{"formula": "rubidium copper bromide (RbCuBr6)", "sg": "P-1", "xc": "r2SCAN+rVV10", "electron mass 6° off the [1−1−1] direction [m₀]": 0.35, "electron mass 13° off the [01−1] direction [m₀]": 0.56, "electron mass 20° off the [111] direction [m₀]": 11}
{"formula": "C18H24K2O8S2", "sg": "P-1", "xc": "r2SCAN+rVV10", "elastic modulus c45 [GPa]": -1.7, "elastic modulus c46 [GPa]": 2.1, "elastic modulus c56 [GPa]": -1.6}